DFT results

α-iron oxyhydroxide
functional: r2SCAN+U
Bader partial charge averaged over Fe sites: 1.94 e
Bader partial charge averaged over O sites: -1.28 e
Bader partial charge averaged over H sites: 0.62 e

Ga12Al6Sn (space group R-3m, No. 166)
functional: r²SCAN
Bader partial charge averaged over Ga sites: -0.41 e
Bader partial charge averaged over Al sites: 0.83 e
Bader partial charge averaged over Sn sites: -0.03 e

BiMnVO5 (space group P-1)
functional: r2SCAN+U
Bader partial charge averaged over Bi sites: 1.98 e
Bader partial charge averaged over Mn sites: 1.60 e
Bader partial charge averaged over V sites: 2.25 e
Bader partial charge averaged over O sites: -1.17 e

CaAg8Ga4 (space group I4/mmm, No. 139)
functional: r²SCAN
Bader partial charge averaged over Ca sites: 1.44 e
Bader partial charge averaged over Ag sites: -0.23 e
Bader partial charge averaged over Ga sites: 0.09 e

Y2Si4CN6 (space group P21/c, No. 14)
functional: r²SCAN
Bader partial charge averaged over Y sites: 2.14 e
Bader partial charge averaged over Si sites: 3.10 e
Bader partial charge averaged over C sites: -2.94 e
Bader partial charge averaged over N sites: -2.29 e

Ba5Sr2Mg (space group Pmc21)
functional: r²SCAN
Bader partial charge averaged over Ba sites: 0.27 e
Bader partial charge averaged over Sr sites: 0.18 e
Bader partial charge averaged over Mg sites: -1.64 e

Rh5Ge2As (space group Pbam, No. 55)
functional: r²SCAN
Bader partial charge averaged over Rh sites: -0.24 e
Bader partial charge averaged over Ge sites: 0.49 e
Bader partial charge averaged over As sites: 0.21 e

Ba3PtAg2 (space group P2/m, No. 10)
functional: r²SCAN
Bader partial charge averaged over Ba sites: 1.15 e
Bader partial charge averaged over Pt sites: -1.62 e
Bader partial charge averaged over Ag sites: -0.92 e

KPbSnBr5 (space group C2/c)
functional: r2SCAN+rVV10
Bader partial charge averaged over K sites: 0.87 e
Bader partial charge averaged over Pb sites: 1.20 e
Bader partial charge averaged over Sn sites: 1.17 e
Bader partial charge averaged over Br sites: -0.65 e

C5H6O4Zn (space group P2/c, No. 13)
functional: r2SCAN+rVV10
Bader partial charge averaged over Zn sites: 1.39 e
Bader partial charge averaged over H sites: 0.05 e
Bader partial charge averaged over C sites: 0.67 e
Bader partial charge averaged over O sites: -1.26 e

NaMgBr2Cl (space group Cmcm, No. 63)
functional: r²SCAN
Bader partial charge averaged over Na sites: 0.90 e
Bader partial charge averaged over Mg sites: 1.73 e
Bader partial charge averaged over Br sites: -0.86 e
Bader partial charge averaged over Cl sites: -0.89 e

Hf6CuTe2 (space group P-62m, No. 189)
functional: r²SCAN
Bader partial charge averaged over Hf sites: 0.88 e
Bader partial charge averaged over Cu sites: -1.78 e
Bader partial charge averaged over Te sites: -1.74 e